DFT results

R-3m MgCN2(01-12) on R-3m RbHoSe2(10-11) by r2SCAN+rVV10 with HSE06 band edges (remark: 4f levels left out) -> VBO (MgCN2 relative to RbHoSe2) -0.54 eV, CBO (MgCN2 relative to RbHoSe2) 1.92 eV
monoclinic La2Si2O7(011) covered by cubic GaAs(110) by r2SCAN+rVV10 with HSE06 band edges -> VBO (GaAs relative to La2Si2O7) 2.45 eV, CBO (GaAs relative to La2Si2O7) -3.19 eV
Pn-3m Cu2O(111) on Pmc21 InGaN2(100) [wurtzite (11-20)] by r2SCAN+rVV10 with HSE06 band edges -> VBO (Cu2O relative to InGaN2) 0.530 eV, CBO (Cu2O relative to InGaN2) 0.888 eV
tetragonal Ga2AsP(100) [zincblende (110)] covered by cubic Ge(110), coincidence cell 3 by r2SCAN+rVV10 (remark: this method missed its lab check) -> VBO (Ge relative to Ga2AsP) 0.71 eV, CBO (Ge relative to Ga2AsP) -0.31 eV
monoclinic Al2O3(100) covered by cubic Cu3VSe4(100) by r2SCAN+rVV10 with HSE06 band edges -> VBO (Cu3VSe4 relative to Al2O3) 3.14 eV, CBO (Cu3VSe4 relative to Al2O3) -1.80 eV
tetragonal AgGaTe2(110) covered by cubic AlSb(110), coincidence cell 3 by HSE (remark: this method missed its lab check) -> VBO (AlSb relative to AgGaTe2) 0.19 eV, CBO (AlSb relative to AgGaTe2) 0.68 eV
orthorhombic PtF4(110) covered by orthorhombic GeS(100) by r2SCAN+rVV10 with HSE06 band edges -> VBO (GeS relative to PtF4) 0.80 eV, CBO (GeS relative to PtF4) -0.81 eV
orthorhombic TaVO5(010) covered by cubic K2SnCl6(111) by r2SCAN+rVV10 with HSE06 band edges -> VBO (K2SnCl6 relative to TaVO5) 0.57 eV, CBO (K2SnCl6 relative to TaVO5) 0.77 eV